DFT results

Within HSE06 hybrid DFT, TiCu2Zn (#123) is found to have a volume of the conventional unit cell of 54.73 Å³ and a number of atoms in the cell of 4.
orthorhombic SiS2 was studied in rVV10, where its volume of the conventional unit cell (Z = 4) equals 292.3 Å³.